Simulation summary

Task: estimate the r2SCAN+rVV10 with HSE06 band edges result for Pd(110) [Fm3̄m] on top of InGaN₂(100) [Pmc2₁] [wurtzite (11-20)] (remark: this method failed a lab check: a barrier's change between two metals on one substrate).
Answer: Schottky barrier Φ_n 0.46 eV and Schottky barrier Φ_p 1.14 eV

Task: estimate the DFT-r2SCAN result for FKMnMoO₄ [C2/c, monoclinic].
Answer: density 3.67 g/cm3, E_compound − E_competing phases -14 meV/atom and cohesive energy E_c 5.13 eV atom⁻¹

Q: What does DFT-r2SCAN give for Ba3SrPb2O8 [Amm2] (on the lattice of Ba3SrSn2O8)?
A: The effective mass of electrons is 0.43 m0.

Q: What does DFT-r2SCAN give for a neutral missing oxygen atom in BaO₉Si₄ [P321, trigonal] (site 3f at 0.53 0 0.5, O-rich)?
A: The formation energy before relaxation is 6.68 eV and the Δμ_tot is 0.0 μB.